TaMo3 (Cmmm, orthorhombic) | PBEsol | unit cell volume: 126.8 Å³ | number of atoms in the cell: 8